Computed values

According to r2SCAN+rVV10, Cs2Pd2NpTe4 [C2/m, no. 12] has a ΔE_f of -0.95 eV/atom.
At the DFT (r2SCAN) level, Cu2MgIn2S5 [Cm, no. 8] shows a ΔE_f of -0.82 eV/atom.
According to r2SCAN+rVV10, LiPbNpBr6 [P-31c, no. 163] has a ΔE_f of -1.55 eV/atom.
According to DFT (r2SCAN), TaNb5N6 [P-6] has a ΔE_f of -1.35 eV/atom.
According to DFT (r2SCAN), Rh2Pt7 [Fmmm, no. 69] has a ΔE_f of -0.01 eV/atom.
According to DFT (r2SCAN), Ba3Cu2P4 [C2/m, no. 12] has a ΔE_f of -0.86 eV/atom.
According to DFT (r2SCAN), Ti2O [Pbcn, no. 60] has a ΔE_f of -1.99 eV/atom.
According to DFT (LDA), cubic SrTiO3 [Pm-3m, no. 221] has a ΔE_f of -3.54 eV/atom. Measurements on it find a formation enthalpy of -1680.7 kJ/mol (298 K).